DFT results

Q: What does HSE06 give for a La vacancy in α-lanthanum(III) sulfide (Wyckoff position 4c at (0.14, 0.25, 0.2))?
A: The (-1/+1) level relative to the valence band maximum is 0.84 eV, the (-1/+1) level's depth below the conduction band minimum is 0.89 eV, the (-3/-1) level relative to the valence band maximum is 0.96 eV and the (-3/-1) level's depth below the conduction band minimum is 0.76 eV.

Task: estimate the r²SCAN+rVV10 with HSE06 band edges result for a Hg vacancy in ordered Hg$_{0.25}$Cd$_{0.75}$Te in P$\bar{4}$m2, #115.
Answer: (-1/0) level relative to the valence band maximum 0.32 eV, (-1/0) level's depth below the conduction band minimum 0.79 eV, (-2/-1) level relative to the valence band maximum 0.44 eV and (-2/-1) level's depth below the conduction band minimum 0.67 eV

Task: estimate the HSE06 result for Se on F's site in YSeF in P21/m (site 2e at 0.55 0.25 0.04).
Answer: (-1/+1) level relative to the valence band maximum 1.39 eV and (-1/+1) level's depth below the conduction band minimum 1.66 eV

Task: estimate the r²SCAN with HSE06 band edges result for an O vacancy in SnTi$_3$O$_7$ in P2$_1$/m, #11 (site multiplicity 2, Wyckoff letter e, coordinates 0.34 0.25 0.45) (remark: further charges may be stable; By its imaginary polar vibration the perfect crystal would distort at 0 K, and these numbers are for the undistorted form).
Answer: (0/+2) level relative to the valence band maximum 1.97 eV and (0/+2) level's depth below the conduction band minimum 0.56 eV